First-principles data

DFT-PBE gives Sr2ZrPbO6 [P4/mmm] a unit cell volume of 149.5 Å³, a number of atoms in the cell of 10 and a volume per atom of 14.95 Å³. r2SCAN+U+rVV10 predicts that FeAgOBr2 [Pca2_1] has a cell volume (Z = 4) of 475.2 Å³. DFT-HSE06 gives ZnSiAs2 [R3m] a volume of the conventional unit cell (hexagonal axes, Z = 3) of 264.0 Å³. DFT-r2SCAN gives Li6H5F [C2/m] a unit cell volume of 193.4 Å³ and a number of formula units Z of 2. DFT-PBEsol gives Sn2Ag2Au [I4mm] a unit cell volume of 205.5 Å³ and a number of formula units Z of 2. BLYP gives Rb2Na2Mg3ZnAs4 [Fmm2] a cell volume of 1377 Å³ and a number of atoms in the cell of 48. DFT-r2SCAN gives PbPtLa [P6_3/mmc] a conventional cell volume of 152.4 Å³, a number of atoms in the cell of 6 and a volume per atom of 25.40 Å³. r2SCAN+rVV10 gives CoBr2 [P-3m1] a volume of the unit cell (Z = 1) of 72.60 Å³. r2SCAN+rVV10 predicts that Ta2Bi2SrO9 [I4/mmm] has a volume of the unit cell of 371.6 Å³, a number of formula units Z of 2 and a volume per atom of 13.27 Å³. DFT-r2SCAN gives Zr5SrBa4O15 [Cmmm] a unit-cell volume (50 atoms) of 737.5 Å³. PBE+D3 gives Heusler Pd2TiSn [Fm-3m] a volume of the unit cell of 260.2 Å³ and a number of atoms in the cell of 16. PBEsol+D3 gives CdTe a conventional cell volume of 267.0 Å³ and a number of atoms in the cell of 8. MACE-MPA-0 (machine-learned potential) predicts that Co3Ti3GeSi2 [P-62m] has a unit cell volume of 119.5 Å³, a number of atoms in the cell of 9 and a volume per atom of 13.28 Å³. DFT-PBEsol predicts that HgAg2Br2I2 [P1] has a conventional cell volume of 233.2 Å³ and a number of atoms in the cell of 7. DFT-r2SCAN gives Pu2UYN4 [P2/m] a unit cell volume of 120.1 Å³ and a number of atoms in the cell of 8. PET-OMAD-S+D3(BJ) (machine-learned potential) gives GaCd2AgS4 [Pmn2_1] a cell volume of 354.2 Å³ and a number of atoms in the cell of 16. DFT-PBE predicts that GaAuLi2 [F-43m] has a cell volume V (16 atoms) of 243.1 Å³. DFT-HSE06 predicts that Bi16Sr7BaO48 [P-31m] has a cell volume V of 1160 Å³ and a number of atoms in the cell of 72. DFT-r2SCAN predicts that CuZrPS [Pnma] has a unit cell volume of 292.6 Å³ and a number of atoms in the cell of 16. PET-OMat-S (machine-learned potential) gives Pd2LaP2 [I4/mmm] a unit cell volume (10 atoms) of 177.6 Å³. DFT-r2SCAN predicts that Ga2In3Co2Hf4 [C2/m] has a unit cell volume (Z = 2) of 407.4 Å³. PET-MAD-S 1.6 (machine-learned potential) predicts that ordered Ta2W2.5Mo0.5 [P4/mmm] has a cell volume (10 atoms) of 166.3 Å³. EAM (force field) predicts that Cu3Ti5 [P-4m2] (remark: doubtful: it relaxed to a cell whose proportions differ from the given one's by over 8%) has a unit cell volume of 126.0 Å³, a number of atoms in the cell of 8 and a volume per atom of 15.75 Å³. DFT-r2SCAN predicts that SrCs2Se2O8 [R-3m] has a cell volume (hexagonal axes, 39 atoms) of 698.3 Å³. DFT-r2SCAN predicts that InNbO3 [R-3] has a conventional cell volume (hexagonal axes) of 530.1 Å³ and a number of formula units Z of 6. DFT-PBE predicts that Sn2HfTiO6 [Pmm2] has a cell volume V of 139.9 Å³, a number of formula units Z of 1 and a volume per atom of 13.99 Å³. DFT-r2SCAN gives FeNbAs [Pnma] a unit cell volume of 176.0 Å³, a number of atoms in the cell of 12 and a volume per atom of 14.67 Å³. DFT-HSE06 gives TiSrBaSeS3 [P2_1] (remark: doubtful: two programs disagree under PBEsol) a volume of the unit cell (Z = 2) of 397.5 Å³ and a volume per atom of 28.39 Å³. LAK gives Cr5Si3 [I4/mcm] a cell volume V of 412.2 Å³, a number of formula units Z of 4 and a volume per atom of 12.88 Å³. DFT (LDA) predicts that SnW3 [Pm-3n] has a conventional cell volume of 129.6 Å³ and a number of formula units Z of 2. DFT (LDA) predicts that YZnSi [I41md] has a volume of the conventional unit cell (12 atoms) of 222.2 Å³ and a volume per atom of 18.52 Å³. rVV10 gives CH3BCl5NSi [P21/m] a volume of the conventional unit cell of 422.2 Å³ and a number of atoms in the cell of 24.